Computed values

Calculations on Ba2CaCu2ZnO6 [P4/mmm] with GGA-PBEsol yield a volume of the unit cell (12 atoms) of 181.5 Å³. With GGA-PBEsol, we obtain for LiRuO3 [Pnma] a conventional cell volume (Z = 4) of 186.6 Å³.